First-principles data

Q: What does Stillinger-Weber (force field) give for Cd$_3$ZnS$_3$Te (#6) ((010) plane strained biaxially by -0.5%)?
A: The wavenumber of the lowest-lying optical phonon at the Brillouin zone centre (negative if imaginary) is 79.67 cm⁻¹.

Q: What does DFT (r2SCAN) give for Fe$_3$Ni$_2$ (#12)?
A: The wavenumber of the lowest-lying optical phonon at the Brillouin zone centre (negative if imaginary) is 106.5 cm⁻¹.

Task: estimate the r²SCAN+D3(BJ) result for 3R-MoS2 (R3m) (-1% uniaxial strain along [1-100]).
Answer: wavenumber of the lowest-lying optical phonon at the Brillouin zone centre (negative if imaginary) 289.7 cm⁻¹

Task: estimate the r²SCAN+D4 result for RaInO$_6$I (#149).
Answer: wavenumber of the lowest-lying optical phonon at the Brillouin zone centre (negative if imaginary) 80.07 cm⁻¹, average ε$_∞$ 3.201 and n$_{avg}$ (long-wavelength limit, mean over directions) 1.789

Q: What does PET-OMat-S (machine-learned potential) give for HfGaZn (#74)?
A: The wavenumber of the lowest-lying optical phonon at the Brillouin zone centre (negative if imaginary) is 69.45 cm⁻¹.

Task: estimate the PBEsol+D3 result for C$_3$BrN (#11).
Answer: wavenumber of the lowest-lying optical phonon at the Brillouin zone centre (negative if imaginary) 47.51 cm⁻¹

Task: estimate the PET-MAD-S 1.6 (machine-learned potential) result for Sc4AuCu3 (P4/mmm).
Answer: wavenumber of the lowest-lying optical phonon at the Brillouin zone centre (negative if imaginary) 28.78 cm⁻¹

Task: estimate the r²SCAN+rVV10 result for GeAs$_2$Te$_4$ (#166) (ε_[1$\bar{1}$00] = -2.4%, uniaxial).
Answer: wavenumber of the lowest-lying optical phonon at the Brillouin zone centre (negative if imaginary) -67.21 cm⁻¹

Task: estimate the DFT (r2SCAN) result for CdHgSTe (#156) ((11$\bar{2}$0) plane strained biaxially by +1%).
Answer: wavenumber of the lowest-lying optical phonon at the Brillouin zone centre (negative if imaginary) 26.04 cm⁻¹

Task: estimate the PET-OMAD-S (machine-learned potential) result for PbZrSe$_3$ (#62).
Answer: wavenumber of the lowest-lying optical phonon at the Brillouin zone centre (negative if imaginary) 16.80 cm⁻¹

Q: What does DFT (r2SCAN) give for Th$_4$N$_4$BrCl$_3$ (#107)?
A: The wavenumber of the lowest-lying optical phonon at the Brillouin zone centre (negative if imaginary) is 83.12 cm⁻¹, the average ε$_∞$ is 5.518, the n$_{avg}$ (long-wavelength limit, mean over directions) is 2.349 and the Δn (n$_e$ − n$_o$) is -0.185.

Task: estimate the vdW-DF2 result for BaCuSb (P-6m2).
Answer: wavenumber of the lowest-lying optical phonon at the Brillouin zone centre (negative if imaginary) 71.18 cm⁻¹

Q: What does DFT-PBEsol give for CsLiSnBr$_4$Cl$_2$ (#5) (-3% biaxial (001) strain at constant perpendicular cell length)?
A: The wavenumber of the lowest-lying optical phonon at the Brillouin zone centre (negative if imaginary) is 31.63 cm⁻¹.

Q: What does SevenNet-l3i5 (machine-learned potential) give for BiKF4 (P4/mmm)?
A: The wavenumber of the lowest-lying optical phonon at the Brillouin zone centre (negative if imaginary) is 15.87 cm⁻¹.

Q: What does PET-OMat-S (machine-learned potential) give for RhTeS$_2$ (#12) ((001) plane strained biaxially by +1.6%)?
A: The wavenumber of the lowest-lying optical phonon at the Brillouin zone centre (negative if imaginary) is 47.41 cm⁻¹.

Q: What does HISS give for CuZn2Al6 (P-62m)?
A: The wavenumber of the lowest-lying optical phonon at the Brillouin zone centre (negative if imaginary) is 78.74 cm⁻¹.

Task: estimate the vdW-DF3-opt1 result for krypton (#194) (under an applied pressure of 2 GPa).
Answer: wavenumber of the lowest-lying optical phonon at the Brillouin zone centre (negative if imaginary) 43.57 cm⁻¹

Q: What does hybrid DFT (HSE06) give for YScIn$_2$N$_4$ (#99) ((001) plane strained biaxially by -1%)?
A: The wavenumber of the lowest-lying optical phonon at the Brillouin zone centre (negative if imaginary) is 111.2 cm⁻¹.

Q: What does HISS give for half-Heusler TiIrAs (F-43m) (at 2 GPa)?
A: The wavenumber of the lowest-lying optical phonon at the Brillouin zone centre (negative if imaginary) is 222.1 cm⁻¹.

Q: What does DFT-PBEsol give for Al$_5$P$_2$As$_3$ (#160)?
A: The wavenumber of the lowest-lying optical phonon at the Brillouin zone centre (negative if imaginary) is 53.40 cm⁻¹, the average ε$_∞$ is 8.998, the mean phonon thermal conductivity κ$_{ph}$ at a temperature of 300 K is 41.98 W/(m K), the in-plane (⊥ c) lattice thermal conductivity at 300 K is 48.29 W/(m K), the lattice thermal conductivity in the c direction at 300 K is 29.37 W/(m K) and the κ$_l$,avg (300 K, no isotope scattering) is 41.98 W/(m K).

Q: What does DFT-PBEsol give for Ca$_2$ZnC$_3$N$_6$ (#12) (under an applied pressure of 16 GPa)?
A: The wavenumber of the lowest-lying optical phonon at the Brillouin zone centre (negative if imaginary) is 10.74 cm⁻¹.

Q: What does DFT-PBEsol give for Pt$_5$AlGe (#123)?
A: The wavenumber of the lowest-lying optical phonon at the Brillouin zone centre (negative if imaginary) is 71.27 cm⁻¹.

Q: What does rVV10 give for TaWS$_2$Se$_2$ (#156) ((0001) plane strained biaxially by +3%)?
A: The wavenumber of the lowest-lying optical phonon at the Brillouin zone centre (negative if imaginary) is 18.46 cm⁻¹.

Task: estimate the PET-MAD-S 1.6 (machine-learned potential) result for RaCd$_2$As$_2$ (#164).
Answer: wavenumber of the lowest-lying optical phonon at the Brillouin zone centre (negative if imaginary) 38.30 cm⁻¹

Task: estimate the DFT-PBEsol result for La$_2$GeMoO$_8$ (#82).
Answer: wavenumber of the lowest-lying optical phonon at the Brillouin zone centre (negative if imaginary) 65.90 cm⁻¹, average ε$_∞$ 4.750, n$_{avg}$ (long-wavelength limit, mean over directions) 2.179 and Δn (n$_e$ − n$_o$) -0.051

Q: What does DFT (r2SCAN) give for InAl$_3$P$_4$ (#115) (under an applied pressure of 0.5 GPa)?
A: The wavenumber of the lowest-lying optical phonon at the Brillouin zone centre (negative if imaginary) is 81.31 cm⁻¹, the mean phonon thermal conductivity κ$_{ph}$ at a temperature of 300 K is 35.75 W/(m K), the in-plane (⊥ c) lattice thermal conductivity at 300 K is 43.24 W/(m K), the lattice thermal conductivity in the c direction at 300 K is 20.76 W/(m K) and the κ$_l$,avg (300 K, no isotope scattering) is 35.81 W/(m K).

Task: estimate the DFT (r2SCAN) result for Li2Zn2AsP (Cm) (+2.4% uniaxial strain along [100], other dimensions held).
Answer: wavenumber of the lowest-lying optical phonon at the Brillouin zone centre (negative if imaginary) 88.09 cm⁻¹, average ε$_∞$ 10.75 and n$_{avg}$ (long-wavelength limit, mean over directions) 3.279

Task: estimate the DFT (r2SCAN) result for HgCd3S3Se (R3m).
Answer: wavenumber of the lowest-lying optical phonon at the Brillouin zone centre (negative if imaginary) 21.67 cm⁻¹

Q: What does DFT-PBEsol give for Sr$_3$Ga$_2$SnPb (#44)?
A: The wavenumber of the lowest-lying optical phonon at the Brillouin zone centre (negative if imaginary) is 37.99 cm⁻¹.

Task: estimate the DFT (r2SCAN) result for Cu4P2O9 (Pnma).
Answer: wavenumber of the lowest-lying optical phonon at the Brillouin zone centre (negative if imaginary) 44.95 cm⁻¹

Task: estimate the PET-OMat-S (machine-learned potential) result for monoclinic copper germanium sulfide (+1.5% biaxial (010) strain at constant perpendicular cell length).
Answer: wavenumber of the lowest-lying optical phonon at the Brillouin zone centre (negative if imaginary) 60.34 cm⁻¹

Q: What does rVV10 give for Ti2Pt2S3Se5 (Pm) (+0.75% uniaxial strain along [001])?
A: The wavenumber of the lowest-lying optical phonon at the Brillouin zone centre (negative if imaginary) is -72.83 cm⁻¹.